Computed values

When Mn at the Fe position (site 2 of 2) in Fe2TlSnO6 [R3, rhombohedral] (on 1 of 8 sublattice sites) is calculated with r2SCAN+rVV10, the largest atomic spin magnetic moment is 4.178 μB.
When BaSrFe2O6 [P4/mmm, tetragonal] is calculated with HSE12s, the largest atomic spin magnetic moment is 3.983 μB.
As measured, MnBr2 (CdI2 type, P-3m1) has an ordered moment of 5 μB (for Mn). When MnBr2 [P63mc] is calculated with r2SCAN-L, the largest atomic spin magnetic moment is 4.498 μB.
We ran HSE06 hybrid DFT on As2CuO4 [P4/ncc, tetragonal] (remark: not the ground state) and found that its largest atomic spin magnetic moment is 0.718 μB.
When Ca2Co2CuO5 [Amm2] (-1% biaxial strain in the (001) plane) is calculated with r2SCAN meta-GGA, the largest atomic spin magnetic moment is 2.338 μB, the strain energy Es is 1.896 meV per atom and the avg. in-plane stress (+ = tension) is -2.328 GPa.
When CaMnCl6 [C2, monoclinic] is calculated with LDA+U, the largest atomic spin magnetic moment is 3.293 μB.
When Zn2MnPN4 [Fmm2] is calculated with r2SCAN meta-GGA, the largest atomic spin magnetic moment is 3.470 μB.
We ran HSE06 hybrid DFT on Sc2RuAlO6 [R-3, rhombohedral] and found that its largest atomic spin magnetic moment is 0.885 μB.
We ran r2SCAN+rVV10 on Sc2MnTeO8 [Cmmm, orthorhombic] (ferromagnetic) and found that its largest atomic spin magnetic moment is 2.865 μB and its median optical transition energy E_med is 6.435 eV.
When Ba3Fe2O5Br2 [I2_13, cubic] is calculated with DFT (PBEsol) (remark: not the ground state), the largest atomic spin magnetic moment is 3.620 μB.
When La2CrNiO6 [R-3] is calculated with r2SCAN meta-GGA, the largest atomic spin magnetic moment is 1.977 μB.
We ran TPSSh on GdAlTe2 [P1, triclinic] and found that its largest atomic spin magnetic moment is 6.781 μB.